crystal & symmetry & system & functional & remark & result \\
\hline
AuS$_{2}$Ti & P6$_{3}$/mmc, hexagonal & - & HSE & - & computed electronic band gap 0.39 eV \\
C$_{4}$H$_{3}$N$_{5}$ & P2$_{1}$/c, monoclinic & - & r2SCAN+rVV10 & - & energy above hull (E$_{hull}$) 354 meV per atom; cohesive energy per atom 4.95 eV atom⁻¹; density 1.68 g/cc \\
Cl$_{12}$Mn$_{3}$Rb$_{4}$Sn & Im-3m, cubic & - & r2SCAN+U+rVV10 & - & magnitude of the Mn quadrupole coupling constant 21.9 MHz; highest nuclear quadrupole resonance frequency of manganese 6.57 MHz; V$_{zz}$ at the Sn nucleus 0.00 ×10²¹ V/m² \\
Na$_{3}$O$_{6}$SmTm$_{2}$ & C2/m, monoclinic & - & HSE & 4f levels left out & computed E$_{g}$ (direct) 5.79 eV \\
F$_{5}$Ge$_{2}$O & C2/m, monoclinic & CB electrons & HSE06 + spin-orbit coupling & - & thermopower S with 1e+18 carriers/cm³ at 600 K -510 uV/K; thermopower S with 1e+19 carriers/cm³ at 600 K -314 uV/K; thermopower S with 1e+20 carriers/cm³ at 600 K -136 uV/K \\
In$_{2}$MoO$_{8}$Te & Cmmm, orthorhombic & - & MACE-MPA-0 (machine-learned potential) & without LO-TO splitting & highest phonon wavenumber at q = 0 (without LO–TO splitting) 702 cm⁻¹ \\
B$_{6}$InMnO$_{18}$Sr$_{6}$ & P-1, triclinic & - & r2SCAN+U & - & isochoric specific heat capacity (298 K) 0.516 J g⁻¹ K⁻¹ \\
IrSn4 & I41/acd & - & r²SCAN & - & interband part of Im ε(ω) at a photon energy of 0.5 eV 48; interband part of Im ε(ω) at a photon energy of 0.75 eV 50; interband part of Im ε(ω) at a photon energy of 1 eV 36; interband part of Im ε(ω) at a photon energy of 1.25 eV 37; interband part of Im ε(ω) at a photon energy of 1.5 eV 31; interband part of Im ε(ω) at a photon energy of 2 eV 29 \\
Al$_{6}$F$_{21}$NaRb$_{2}$ & C2, monoclinic & magnesium substituting for aluminum (Mg$_{Al}$), 4c (0.19, 0.72, 0.31) & r2SCAN with HSE06 band edges & further charges may be stable; By its imaginary polar vibration the perfect crystal would distort at 0 K, and these numbers are for the undistorted form & number of unpaired spins in charge state 0 1; number of unpaired spins in charge state -1 0.00 \\
SrNi2IrGa4 & R-3m & - & r²SCAN & - & ħω_p (intraband, unscreened) 4.23 eV; lowest bare plasma energy over all polarisations 2.01 eV; lowest-energy plasmon 13.95 eV; LSPR quality factor −ε′/ε″ (λ = 633 nm) 0.25; solar absorptance of an opaque sample 46 %; visible transmittance T$_{vis}$ at a film thickness of 10 nm 34 % \\
cubic platinum(100) on tetragonal zirconia(001), fit 2 & - & - & r2SCAN+rVV10 with HSE06 band edges & this method failed a lab check: a barrier's change between two metals on one substrate & n-type Schottky barrier 2.03 eV; p-type Schottky barrier 3.66 eV \\
TbHSe & P-6m2 & - & r²SCAN & 4f levels left out & energy above hull (E$_{hull}$) 0.0 meV per atom; density 7.89 g/cc \\
Ge$_{2}$PtRb & Cmcm, orthorhombic & - & r²SCAN & - & minimum Pt–Ge interatomic distance 2.55 Å; minimum Rb–Ge interatomic distance 3.53 Å \\
W16Mo15Ru & Immm & - & LDA & - & elastic shear modulus 140 GPa; Young's modulus (Y) 367 GPa \\
BiGaS$_{5}$Sr$_{2}$ & Cmc2$_{1}$, orthorhombic & - & r2SCAN+rVV10 & - & energy above hull (E$_{hull}$) 4 meV per atom; cohesive energy per atom 4.26 eV atom⁻¹; density 4.68 g/cc; SOC-corrected formation energy -1.461 eV atom⁻¹ \\
tellurohauchecornite (BiNi$_{9}$S$_{8}$Te) & - & - & r²SCAN & - & V$_{zz}$ at the Bi nucleus -99.1 ×10²¹ V/m²; η$_{Q}$(Bi) 0.00; magnitude of the Bi quadrupole coupling constant 1011 MHz; highest nuclear quadrupole resonance frequency of bismuth 168 MHz; V$_{zz}$ at the Te nucleus 0.20 ×10²¹ V/m²; η$_{Q}$(Te) 0.00 \\
Co$_{2}$N$_{2}$U & P-3m1, trigonal & - & r²SCAN & the magnetic order is undecided & net magnetic moment μ 0.40 Bohr magnetons per atom \\
La$_{3}$P$_{2}$ & R-3m, rhombohedral & - & r2SCAN+rVV10 & - & E$_{exfol}$ 76.1 meV/Å^2; energy of exfoliation 236 meV per atom; monolayer DOS at E$_{F}$ 1.07 per eV per atom; Φ$_{monolayer}$ 3.49 eV; layer thickness between outermost atomic planes 6.68 Å \\
BiCu$_{2}$O$_{2}$Se$_{2}$Y & P4mm, tetragonal & - & r²SCAN & - & elastic shear modulus 37.3 GPa; Young's modulus (Y) 98.1 GPa; Poisson's ratio (μ) 0.31; density 7.59 g/cc; bulk modulus 86.2 GPa; universal anisotropy factor A$_{U}$ 0.45 \\
Al$_{7}$GaO$_{12}$ & R-3, rhombohedral & - & r²SCAN & - & net magnetic moment μ 0.00 Bohr magnetons per atom \\
GaLaRh & P-62m, hexagonal & - & r²SCAN & - & elastic stiffness C11 113 GPa; elastic stiffness C12 67.0 GPa; elastic stiffness C13 97.0 GPa; elastic stiffness C33 133 GPa; elastic stiffness C44 34.5 GPa \\
Ag$_{3}$F$_{7}$Hf & Cm, monoclinic & oxygen substituting for fluorine (O$_{F}$), 4b site (0.36, 0.19, 0.86), under growth conditions most favorable to the defect & r2SCAN with HSE06 band edges & - & formation energy with the Fermi level at midgap 1.74 eV \\
Ta3TiP4 & C2 & - & r²SCAN & - & density of states within about 0.4 eV of the Fermi energy 0.458 states/eV per atom; mixing energy relative to TiP and TaP in the I41md structure 8.612 meV per atom \\
Mg3HgTe4 & P-43m & N on Te's site, in the growth that favours it most & r2SCAN+rVV10 with HSE06 band edges & - & formation energy at the VBM for charge state +3 2.91 eV; formation energy at the VBM for charge state +2 3.18 eV; formation energy at the VBM for charge state +1 3.16 eV; formation energy at the VBM for charge state 0 3.32 eV; formation energy at the VBM for charge state -1 3.75 eV \\